Calculated properties

compound & space group & functional & result \\
\hline
PaZnBr$_{6}$ & C2/m & r²SCAN+rVV10 & atomic volume 31.0 A^3/atom \\
WTiN$_{2}$ & P$\bar{6}$m2 & r2SCAN meta-GGA & formation enthalpy -1.16 eV/atom \\
CuTiHf & I4mm & HSE06 hybrid DFT & Debye characteristic temperature from elastic data 324.1 K \\
mercury selenide & Pnma & r²SCAN + spin-orbit coupling & spin splitting of the valence band 0.00 meV; VB spin-splitting coefficient α 0.00 eV Å; CB spin splitting 0.00 meV; coefficient α of the linear-in-k spin splitting in the conduction band 0.00 eV Å \\
ordered In$_{0.25}$Ga$_{0.75}$N & Cm & r2SCAN meta-GGA & thermal expansion contribution to the band gap temperature coefficient at 300 K -0.08 meV/K; band gap shift due to zero-point lattice expansion -38 meV; lattice-expansion term of the band-gap renormalisation at 300 K -49 meV \\
La2Zn5In3 & Ibam & r2SCAN meta-GGA & EFG V$_{zz}$ (La) 5.59 ×10²¹ V/m²; η$_{Q}$(La) 0.07; magnitude of the La quadrupole coupling constant 27.8 MHz; position of the highest-frequency peak in the lanthanum NQR spectrum 5.96 MHz \\
Ba2Sr3Zn7 & P-62m & r2SCAN meta-GGA & logarithmic volume derivative of the magnetic moment 2.55; hydrostatic bulk modulus 28.1 GPa \\
BaBe$_{2}$P$_{2}$O$_{8}$ & P$\bar{3}$m1 & r2SCAN meta-GGA & magnitude of the Be quadrupole coupling constant 0.010 MHz; position of the highest-frequency peak in the beryllium NQR spectrum 0.005 MHz; EFG V$_{zz}$ (P) -0.59 ×10²¹ V/m²; η$_{Q}$(P) 0.00 \\